Simulation summary

According to r2SCAN+U, scaled to measurement, Mg5S6 (R-3m) has an energy of Mn²⁺'s emission from r2SCAN+U of 1.88 eV.

According to r2SCAN+U, scaled to measurement, Na2MgAlF7 (sodium magnesium aluminum fluoride) (No. 74) has an energy of Mn²⁺'s emission from r2SCAN+U of 2.01 eV.